Simulation summary

With LDA, we obtain for a neutral Sn-on-Sb antisite defect (SnSb) in monoclinic Ag₂SnSbTe₄ (space group P2/m) (32-atom host supercell) a DOS within ~0.4 eV of E_F of 0.359 states/eV per atom. Calculations on holes in orthorhombic SrAlO(BO₃) (space group Pccn) with HSE06 + spin-orbit coupling (remark: The holes are so heavy that they may hop rather than move in bands, which the calculation assumes) yield a thermopower S with 1e+18 carriers/cm³ at 300 K of 749 uV/K, a thermopower S with 1e+19 carriers/cm³ at 300 K of 551 uV/K, a thermopower S with 1e+20 carriers/cm³ at 300 K of 353 uV/K and a thermopower S with 1e+21 carriers/cm³ at 300 K of 161 uV/K. With optB86b-vdW, we obtain for hexagonal Cu₃Zn (space group P-6m2) a ΔE_f of -0.02 eV/atom. When Cu3Zn (phase not stated) is measured, the formation enthalpy is -0.0781 eV/atom (298 K). With r²SCAN+rVV10, we obtain for C14H13O5P (space group P-1) a first-neighbor distance r(H–O) of 1.01 Å, a first-neighbor distance r(C–H) of 1.08 Å, a first-neighbor distance r(C–O) of 1.23 Å, a NN C–C separation of 1.38 Å and a first-neighbor distance r(P–O) of 1.51 Å. With r²SCAN+U, we obtain for Ba2NiPaO6 (space group Fm-3m) a density of states at the Fermi energy including spin-orbit interaction of 0.18 per eV per atom. Calculations on rhombohedral LaIr₃(0001) (space group R-3m) (top layer half a layer of Ir, then La) with r2SCAN yield a mean tensile surface stress (τ_11 + τ_22)/2 of 3.7 N/m. Calculations on Sr8PdZn2 (space group C2/m) with r²SCAN+rVV10 yield a ΔE_f of -0.11 eV/atom. With r²SCAN+D3(BJ), we obtain for a sheet of In2SSe2 (space group C2/m) (2 layers) an energy of cleavage of 0.28 J/m^2.